Simulation summary

[HSE06+SOC] Ga2CuAgSe4 (I-4): intrinsic thermopower at 900 K with a scattering rate proportional to the density of states = -709 μV/K
[r2SCAN] Ni2PdFe2Mn (Pmmm): DOS near E_F (about ±0.4 eV) = 0.611 states/eV per atom, highest spin magnetic moment among all atomic sites = 3.552 μ_B
[r2SCAN] Tl2Sr (P63/mmc): Tl 6s orbital occupancy per atom = 1.4, normalized first moment of the occupied Tl 6s projected density of states about E_F = -6.89 eV, Tl 6p orbital occupancy per atom = 2.3, normalized first moment of the occupied Tl 6p projected density of states about E_F = -2.38 eV
[r²SCAN+U] Ga4Mn3LaO12 (Im-3): calculated smallest valence-to-conduction band separation at the same k-point = 2.99 eV
[optB86b-vdW] Cu2GeSb2S6 (P1), spin polarization neglected: ΔH_f = -0.3 eV atom⁻¹
[r2SCAN] 2H delafossite AlAuO2, at T = 300 K: κ_ph = 38 W/(m·K), κ_L (isotopically pure) = 38 W/(m·K), κ_L at 100 nm grain size = 23 W/(m·K), lattice thermal diffusivity α_L = 14 mm²/s, C_V = 2.75 MJ/(m³ K), heat-capacity-weighted anharmonic linewidth (% of frequency) = 0.79
[SOGGA] Cd2Sr3P4 (C2/m): ΔH_f = -0.8 eV atom⁻¹
[r²SCAN+rVV10] ilmenite-type SnTiO3 (R-3), at T = 600 K: frequency at which the normalised accumulated lattice thermal conductivity for 100 nm crystallites reaches 50% = 49 1/cm, frequency at which the normalised accumulated lattice thermal conductivity for 100 nm crystallites reaches 90% = 236 1/cm